compound & symmetry & method & result \\
\hline
Zr2TiRh3 & Immm & r2SCAN meta-GGA & volume of the conventional unit cell 203.8 Å³; number of formula units Z 2; volume per atom 16.98 Å³ \\
PbBr4 & P-43m & PET-OMat-S+D3(BJ) (machine-learned potential) & volume of the conventional unit cell 178.8 Å³; number of atoms in the cell 5 \\
HgZn4S2Se3 & Cm & Stillinger-Weber (force field) & volume of the conventional unit cell 452.0 Å³; number of atoms in the cell 20 \\
Ca7Mg6Si14 & P6/mmm & r2SCAN meta-GGA & volume of the conventional unit cell 605.6 Å³; number of formula units Z 1; volume per atom 22.43 Å³ \\
CaNiO3 & R-3c & DFT (PBEsol) & volume of the conventional unit cell (hexagonal axes, Z = 6) 299.6 Å³ \\
Ca2SeS & R-3m & r2SCAN meta-GGA & volume of the conventional unit cell (hexagonal axes, 12 atoms) 294.9 Å³ \\
Ti3B4 & Immm & DFT (PBEsol) & volume of the conventional unit cell (14 atoms) 133.1 Å³; volume per atom 9.507 Å³ \\
chalcopyrite LiInTe2 & I-42d & r²SCAN+rVV10 & volume of the conventional unit cell 522.9 Å³; number of formula units Z 4 \\
TiMo & Cmmm & DFT-LDA & volume of the conventional unit cell (4 atoms) 60.04 Å³ \\
Zr2Ti3N5 & I4/mmm & r2SCAN meta-GGA & volume of the conventional unit cell 213.9 Å³; number of formula units Z 2 \\
hcp Co & - & B3LYP & volume of the conventional unit cell (2 atoms) 22.16 Å³ \\
Nb3Os2CuSn3 & Imm2 & r2SCAN meta-GGA & volume of the conventional unit cell (Z = 2) 353.7 Å³ \\
CsKAg2ZrS4 & P2 & SCAN+rVV10 & volume of the conventional unit cell 246.4 Å³; number of formula units Z 1 \\
Ni2CdIn2 & P-3m1 & r2SCAN meta-GGA & volume of the conventional unit cell 87.40 Å³; number of formula units Z 1 \\
In4B2As3Sb3 & P3m1 & PET-MAD-S 1.6 (machine-learned potential) & volume of the conventional unit cell 315.0 Å³; number of atoms in the cell 12 \\
Sr2LaNbO6 & R-3 & mBEEF & volume of the conventional unit cell (hexagonal axes) 458.3 Å³; number of formula units Z 3; volume per atom 15.28 Å³ \\
ZnNi9O10 & P-1 & r²SCAN+U & volume of the conventional unit cell (20 atoms) 184.2 Å³ \\
BaZn2SiSn & I4mm & SevenNet-0 (machine-learned potential) & volume of the conventional unit cell 238.6 Å³; number of formula units Z 2; volume per atom 23.86 Å³ \\
BaSr4Ca4 & I4/mmm & HSE12s & volume of the conventional unit cell (18 atoms) 945.3 Å³ \\
ScAu2 & I4/mmm & r2SCAN meta-GGA & volume of the conventional unit cell (Z = 2) 109.9 Å³ \\
SnSi4C5 & R3m & GFN1-xTB (tight binding) & volume of the conventional unit cell (hexagonal axes) 349.5 Å³; number of formula units Z 3; volume per atom 11.65 Å³ \\
ScZrTiTaO8 & I-4 & SevenNet-l3i5+D3(BJ) (machine-learned potential) & volume of the conventional unit cell 255.5 Å³; number of atoms in the cell 24; volume per atom 10.65 Å³ \\
LaNiN2 & P4/mmm & HSE06 hybrid DFT & volume of the conventional unit cell (Z = 1) 52.38 Å³ \\
Co6NiTa2Si2 & P3m1 & DFT (PBEsol) & volume of the conventional unit cell 130.4 Å³; number of atoms in the cell 11 \\